Compound & Space group & System & Method & Remark & Result & observed \\
\hline
monoclinic ZnRhF$_{5}$ & C2/c, #15 & Rh on the Zn site (RhZn) & DD-RSH-CAM & - & transition level above valence band (+1/0) 3.54 eV; transition level below conduction band (+1/0) 3.10 eV & - \\
GaVO4 & Cmcm & V on Ga's site & r2SCAN with HSE06 band edges & - & transition level above valence band (+2/+1) 1.21 eV; transition level below conduction band (+2/+1) 3.55 eV; transition level above valence band (+1/0) 2.45 eV; transition level below conduction band (+1/0) 2.31 eV; transition level above valence band (0/-1) 3.70 eV; transition level below conduction band (0/-1) 1.06 eV & - \\
HgCd3Se4 & P-43m & F on Se's site & HSE06 & - & transition level above valence band (+1/0) 1.07 eV; transition level below conduction band (+1/0) 0.00 eV & - \\
rhombohedral RbSmO$_{2}$ & R$\bar{3}$m, #166 & N at the O position (NO) & r2SCAN with HSE06 band edges & 4f levels left out & transition level above valence band (0/-1) 2.38 eV; transition level below conduction band (0/-1) 2.55 eV & - \\
Ca3Si8P14 & P21/c & Ca vacancy, site 4e at 0.33 0.15 0.83 & r2SCAN with HSE06 band edges & further charges may be stable & transition level above valence band (-1/-2) 0.51 eV; transition level below conduction band (-1/-2) 1.01 eV & - \\
rhombohedral IGZO & R3m, #160 & Se at the O position (SeO), 3a site at (0, 0, 0.36) & HSE06 & further charges may be stable & transition level above valence band (+4/+2) 0.92 eV; transition level below conduction band (+4/+2) 2.11 eV; transition level above valence band (+2/0) 1.10 eV; transition level below conduction band (+2/0) 1.93 eV & - \\
trigonal MgCdTe$_{2}$ & P3m1, #156 & Li at the Mg position (LiMg) & HSE06 & - & transition level above valence band (0/-1) 0.15 eV; transition level below conduction band (0/-1) 2.07 eV & - \\
Ag2MgSiSe3S & Cm & F on Se's site, site 4b at 0.11 0.23 0.71 & HSE06 & - & transition level above valence band (+1/-1) 1.55 eV; transition level below conduction band (+1/-1) 0.35 eV & - \\
rhombohedral NaDySe$_{2}$ & R$\bar{3}$m, #166 & Dy on the Na site (DyNa) & r2SCAN+rVV10 with HSE06 band edges & further charges may be stable; 4f levels left out & transition level above valence band (+2/+1) 2.46 eV; transition level below conduction band (+2/+1) 0.16 eV; transition level above valence band (+1/0) 2.58 eV; transition level below conduction band (+1/0) 0.04 eV & - \\
cubic YSc$_{3}$O$_{6}$ & Ia$\bar{3}$, #206 & Y vacancy (VY) & HSE06 & - & transition level above valence band (+3/+2) 0.57 eV; transition level below conduction band (+3/+2) 4.86 eV; transition level above valence band (+2/+1) 0.83 eV; transition level below conduction band (+2/+1) 4.60 eV; transition level above valence band (+1/0) 1.31 eV; transition level below conduction band (+1/0) 4.12 eV & - \\
tetragonal thorium oxide selenide & P4/nmm, #129 & O vacancy (VO) & r2SCAN with HSE06 band edges & further charges may be stable & transition level above valence band (+2/+1) 0.80 eV; transition level below conduction band (+2/+1) 0.81 eV; transition level above valence band (+1/0) 1.48 eV; transition level below conduction band (+1/0) 0.13 eV & - \\
orthorhombic antimony(III) selenide & Pnma, #62 & Br at the Se position (BrSe), on the 4c site with fractional coordinates (0.24, 0.25, 0.23) & r2SCAN+rVV10 with HSE06 band edges & The perfect crystal gains by a distortion that a defect or a carrier set off in another calculation, so it is probably unstable at 0 K, and these numbers are for the undistorted form & transition level above valence band (+1/-1) 0.55 eV; transition level below conduction band (+1/-1) 0.33 eV & - \\
monoclinic dibarium germanate & P2$_{1}$/c, #14 & Ba vacancy (VBa), crystallographic site 4e, x/a = 0.32, y/b = 0.66, z/c = 0.58 & r2SCAN with HSE06 band edges & - & transition level above valence band (-1/-2) 1.62 eV; transition level below conduction band (-1/-2) 4.21 eV & - \\
h-boron nitride & P6$_{3}$/mmc, #194 & Be at the B position (BeB) & HSE06 & - & transition level above valence band (0/-1) 0.69 eV; transition level below conduction band (0/-1) 4.87 eV & BN (cubic, F-43m): defect level above the valence band 0.23 eV (single crystal, for Be, 298 to 873 K, acceptor, activation energy from resistance slope, resistance vs temperature); BN (zinc blende, F-43m): defect level above the valence band 0.3 eV (for Be, acceptor, activation energy, electrical measurements) \\
zircon-type ScAsO4 & I41/amd & interstitial O & r2SCAN with HSE06 band edges & further charges may be stable & transition level above valence band (+3/+2) 0.20 eV; transition level below conduction band (+3/+2) 5.80 eV; transition level above valence band (+2/+1) 1.34 eV; transition level below conduction band (+2/+1) 4.66 eV; transition level above valence band (+1/0) 1.48 eV; transition level below conduction band (+1/0) 4.52 eV & - \\
monoclinic stannic sulfite & P2$_{1}$/c, #14 & Sn self-interstitial (Sn$_\text{i}$) & r2SCAN with HSE06 band edges & further charges may be stable & transition level above valence band (+4/+3) 0.21 eV; transition level below conduction band (+4/+3) 4.17 eV; transition level above valence band (+3/+2) 0.36 eV; transition level below conduction band (+3/+2) 4.01 eV; transition level above valence band (+2/0) 2.12 eV; transition level below conduction band (+2/0) 2.26 eV & - \\